Simulation summary

[PBE] Dy3Ni6Si2 in Im-3m, #229: unit cell volume (Z = 4) = 671.0 Å³
[r2SCAN+rVV10] CrAsS3 in P-1, #2: unit cell volume = 397.6 Å³, number of formula units Z = 4, volume per atom = 19.88 Å³
[PBE] ordered AlAs0.25P0.75 in P-43m, #215: unit cell volume = 172.0 Å³, number of atoms in the cell = 8
[r2SCAN] TaW2Al8 in C2/m, #12: unit cell volume (Z = 2) = 333.7 Å³
[OFR2] NiSc in Pm-3m, #221: unit cell volume (2 atoms) = 30.77 Å³
[PBEsol] BaHfS3 in C2/m, #12: unit cell volume (20 atoms) = 489.1 Å³
[optB86b-vdW] calcium ferrite-type SrIn2O4: unit cell volume = 375.5 Å³, number of atoms in the cell = 28
[r2SCAN+rVV10] Rb2YbI2Cl2 in I4/mmm: unit cell volume = 518.3 Å³, number of formula units Z = 2, volume per atom = 37.02 Å³
[r2SCAN+SOC] Hf3Ti3Ge2Si in P-62m: unit cell volume (9 atoms) = 157.1 Å³, volume per atom = 17.46 Å³
[PET-OMat-S (machine-learned potential)] CoCuAl2 in P21: unit cell volume (8 atoms) = 101.6 Å³
[r2SCAN] CaB2O4 in P63, #173: unit cell volume (Z = 8) = 500.6 Å³, volume per atom = 8.940 Å³
[r2SCAN] Y2CoAl in P63/mmc, #194: unit cell volume = 189.4 Å³, number of formula units Z = 2, volume per atom = 23.68 Å³
[PBE] CSi3 in P-4m2: unit cell volume (Z = 1) = 59.11 Å³, volume per atom = 14.78 Å³
[r2SCAN+rVV10] Cs2LiScCl6 in Fm-3m, #225: unit cell volume = 1053 Å³, number of formula units Z = 4
[PBE] hcp Ag: unit cell volume (2 atoms) = 35.77 Å³
[r2SCAN] L10 PdZn in P4/mmm: unit cell volume = 27.85 Å³, number of atoms in the cell = 2
[RPBE] perovskite BaZrS3 in Pnma: unit cell volume = 520.2 Å³, number of atoms in the cell = 20, volume per atom = 26.01 Å³
[PBE+U] Na6Fe5Ag2O10 in P1, #1: unit cell volume = 327.5 Å³, number of formula units Z = 1
[PBEsol] Hg2STe in P3m1 (remark: doubtful): unit cell volume = 119.9 Å³, number of formula units Z = 1
[LDA] Mg2SiO4 in I4/mmm, #139: unit cell volume = 125.9 Å³, number of formula units Z = 2
[rVV10] PdNb2Se2S4 in C2/m, #12: unit cell volume = 376.1 Å³, number of atoms in the cell = 18
[r2SCAN+rVV10] K5AuSb2 in Pmmn, #59: unit cell volume = 583.2 Å³, number of atoms in the cell = 16
[r2SCAN] Mg5Ga2 in Ibam, #72: unit cell volume = 564.5 Å³, number of formula units Z = 4
[r2SCAN] Hf2CuAl in P3m1, #156: unit cell volume = 73.24 Å³, number of formula units Z = 1, volume per atom = 18.31 Å³